Simulation summary

MgTiZn in P4/nmm, No. 129 / N12 / volume of the unit cell: 103.2 Å³ / number of formula units Z: 2
SrFeO3 in R-3m, No. 166 / r²SCAN+U / unit-cell volume (hexagonal axes, Z = 9): 552.6 Å³